Within PBEsol+DMFT at 600 K, paramagnetic, TiVN2 (space group P6_3/mmc) is found to have a mass enhancement by DMFT of 1.40, an electronic heat capacity coefficient γ by DMFT, per formula unit of 13.4 mJ/(mol K²), a largest instantaneous local moment along one axis by DMFT of 1.75 μB, a paramagnet's largest lasting local moment along one axis by DMFT of 0.40 μB and a paramagnet's gap by DMFT of 0.0 eV. Within r2SCAN+DMFT at 600 K, paramagnetic, Sr3Nb4O12 (space group Im-3) is found to have a mass enhancement by DMFT of 1.14, an electronic heat capacity coefficient γ by DMFT, per formula unit of 11.4 mJ/(mol K²), an instantaneous local moment by DMFT of 1.4 μB, a lasting local moment by DMFT of 0.11 μB and a paramagnet's gap by DMFT of 0.0 eV. NiPd11Tl4H3 (space group P4mm) was studied in r2SCAN+DMFT at 600 K with a fixed double counting, paramagnetic, where its mass enhancement by DMFT equals 1.20, its electronic heat capacity coefficient γ by DMFT, per formula unit equals 9.4 mJ/(mol K²), its largest instantaneous local moment along one axis by DMFT equals 0.96 μB and its paramagnet's largest lasting local moment along one axis by DMFT equals 0.16 μB. Within PBEsol+DMFT at 600 K, paramagnetic, HfMoN (space group P4/nmm) is found to have a mass enhancement by DMFT of 1.06, an electronic heat capacity coefficient γ by DMFT, per formula unit of 2.5 mJ/(mol K²), an instantaneous local moment by DMFT of 1.722 μB, a lasting local moment by DMFT of 0.08 μB and a paramagnet's gap by DMFT of 0.0 eV.